Simulation summary

r²SCAN with HSE06 band edges gives a vacant O site (Va_O) in ordered Zr₀.₅Ti₀.₅O₂ [P2/c, monoclinic] (4g (0.24, 0.08, 0.59)) (remark: further charges may be stable) a number of unpaired spins in charge state +2 of 0.00, a number of unpaired spins in charge state +1 of 1 and a number of unpaired spins in charge state 0 of 0.00.
r²SCAN with HSE06 band edges gives a N substitutional on O (N_O) in NdBi₂O₄I [P4/mmm, tetragonal] (remark: 4f levels left out) a transition level ε(0/-) measured from the VBM of 0.99 eV and a transition level ε(0/-) measured down from the CBM of 1.05 eV.
r²SCAN+rVV10 gives NbSeS [Pnnm, orthorhombic] a ΔEf of -1.12 eV per atom.
DFT (r2SCAN) gives a (1 0 0) slab of LaNi₂In₂ [C2/m, monoclinic] (without spin polarization) a WF of 2.86 eV.
DFT (r2SCAN) predicts that Ir substituting for Ni in L12 PtNi3 [Pm-3m] (1 in 24) has an electronic density of states near the Fermi level (within about 0.4 eV) of 1.139 states/eV per atom, a spin polarisation near the Fermi level of -66.65 % and a largest atomic spin magnetic moment of 0.903 μB.
DFT (r2SCAN) predicts that Zr₆MoZn [I4/mmm, tetragonal] has a modulus of rigidity of 46.0 GPa, a Young's modulus E of 121 GPa, a Poisson's ratio σ of 0.31, a ρ_calc of 7.06 g/cm3, an inverse volume compressibility of 107 GPa and an A^U of 0.21.
hybrid DFT (HSE06) gives CsNa2Au3Bi2 [R-3m] a ΔEf of -0.36 eV per atom.
DFT (r2SCAN) gives YMgPd₂Ga₂ [P3̄m1, trigonal] a volume per atom of 18.3 Å^3/atom.
r²SCAN+rVV10 predicts that CsBS₂ [R3̄c, rhombohedral] has a ΔEf of -1.04 eV per atom.
DFT (r2SCAN) gives Au₆In₅Bi [R32, rhombohedral] (ε_[11̄00] = +3%, uniaxial) an electronic density of states near the Fermi level (within about 0.4 eV) of 0.352 states/eV per atom, an elastic strain energy of 2.327 meV/atom and a σ_uniaxial (tensile > 0) of 1.312 GPa.
DFT (r2SCAN) predicts that Mn₃Pd₄Zn [I4/mmm, tetragonal] has a Drude plasma energy ħΩ_p of 2.70 eV, a root-mean-square Fermi velocity of 5.51 ×10⁵ m/s, a λ × ρ0 of 38.5 ×10⁻¹⁶ Ω m², an ωp,min of 1.99 eV, a Drude plasma energy (maximum over directions) of 3.00 eV and a resistivity × MFP along the best axis of 31.7 ×10⁻¹⁶ Ω m².
DFT (LDA) predicts that RbCaSbI₆ [P312, trigonal] (remark: doubtful: it relaxed to a cell whose proportions differ from the given one's by over 8%) has a hole effective mass (harmonic mean over directions) of 2.269 m0.
DFT (r2SCAN) predicts that Hf₆Os₇Al₁₆ [Fm3̄m, cubic] has an orbital-resolved DOS at EF for Hf 5d (eV⁻¹ per Hf atom) of 1.10, an orbital-resolved DOS at EF for Os 5d (eV⁻¹ per Os atom) of 0.61 and an orbital-resolved DOS at EF for Al 3p (eV⁻¹ per Al atom) of 0.21.
DFT (r2SCAN) predicts that BaVO3Cl [Pnma] has an εs of 12.7.
r²SCAN+rVV10 with HSE06 band edges gives cubic GaSb(110)/chalcopyrite AgGaTe₂(110) (remark: not checked against measurements) a VBM of the film relative to the substrate of 0.51 eV and a CBM of the film relative to the substrate of 0.07 eV.
DFT (r2SCAN) predicts that CaAuCu₄ [F4̄3m, cubic] has a resistivity ρ at 300 K of 12.4 uOhm cm.